Simulation summary

| crystal | space group | system | theory | surface ionization energy (G0W0) [eV] | surface one-shot GW electron affinity at the most stable facet [eV] |
|---|---|---|---|---|---|
| CdAs2O6 | P-31m | (10-11)-oriented surface | band alignment in G0W0 (on r²SCAN's bands) | 9.88 | 4.96 |